First-principles data

CuSnO2 (P4mm) by LDA -> unit cell volume 58.79 Å³, number of formula units Z 1
cubic BaHf2O6Pb (Fm-3m, #225) by HSE06 -> unit cell volume (40 atoms) 573.3 Å³, volume per atom 14.33 Å³
Cr4Ta4Si7 (I4/mmm) by PBE -> unit cell volume 827.4 Å³, number of formula units Z 4
rhombohedral Co2Mn3O5 (R-3m, #166) by MACE-MPA-0 (machine-learned potential) -> unit cell volume (hexagonal axes) 331.5 Å³, number of formula units Z 3
monoclinic Au3C3Hf2Ti4 (C2/c, #15) by r2SCAN -> unit cell volume (Z = 4) 699.4 Å³
monoclinic BiInS2 (C2/m, #12) by PBEsol -> unit cell volume 406.6 Å³, number of atoms in the cell 16
monoclinic N6Zr5 (C2/m, #12) by r2SCAN -> unit cell volume (Z = 4) 576.0 Å³
orthorhombic AlCu4Gd (Cmmm, #65) by r2SCAN -> unit cell volume (12 atoms) 182.9 Å³
ZrAs (Fm-3m) by PBE -> unit cell volume (8 atoms) 163.8 Å³
monoclinic Cl4H2Sn2 (P2_1/c, #14) by r2SCAN+rVV10 -> unit cell volume 393.3 Å³, number of atoms in the cell 16
tetragonal IKO4 (I4_1/a, #88) by r2SCAN+D4 -> unit cell volume 403.7 Å³, number of atoms in the cell 24
Ti2Ni3 (Cmcm) by r2SCAN -> unit cell volume 252.2 Å³, number of formula units Z 4, volume per atom 12.61 Å³